When ClO3Re (P21/c, no. 14) is calculated with r2SCAN+rVV10, the volume of the unit cell (20 atoms) is 356.8 Å³.

When BaSeSO6 (R3) is calculated with rVV10, the unit-cell volume (hexagonal axes, 27 atoms) is 594.4 Å³.

When AgGaS2 (P3m1) is calculated with HSE06, the cell volume is 75.90 Å³ and the number of atoms in the cell is 4.

We ran PBEsol on Mg4La4Li3CdIn4 (P-43m) and found that its unit cell volume is 394.8 Å³ and its number of formula units Z is 1.

When Al6As3GaP4 (R3m, no. 160) is calculated with GFN1-xTB (tight binding), the cell volume (hexagonal axes, 42 atoms) is 911.3 Å³.

We ran LAK on A15 Mo3Si (Pm-3n) and found that its volume of the unit cell is 120.6 Å³ and its number of formula units Z is 2.

We ran PBE on CdHfO3 (cadmium hafnate) (R32, no. 155) and found that its conventional cell volume (hexagonal axes, Z = 6) is 405.6 Å³.

When Ba2O5S (Ibam, no. 72) is calculated with r2SCAN, the unit cell volume (32 atoms) is 641.9 Å³ and the volume per atom is 20.06 Å³.

When NbV (P21/m, no. 11) is calculated with PBE, the unit cell volume is 63.45 Å³ and the number of formula units Z is 2.

When Al2NbTi (Cmmm, no. 65) is calculated with PBEsol, the unit cell volume is 128.5 Å³ and the number of formula units Z is 2.

When GeInS3 (C2/m, no. 12) is calculated with r2SCAN+D3(BJ), the cell volume V (Z = 4) is 452.6 Å³ and the volume per atom is 22.63 Å³.

We ran r2SCAN+rVV10 on AlCu2GaS4 (I-4, no. 82) and found that its unit cell volume is 292.5 Å³, its number of formula units Z is 2 and its volume per atom is 18.28 Å³.